DFT-r2SCAN gives Ti8C4O3 [C2/m] an energy of formation of -1.72 eV/atom.
r2SCAN+rVV10 predicts that AgHoBaSe₂S [Cmcm] has an energy of formation of -1.87 eV/atom.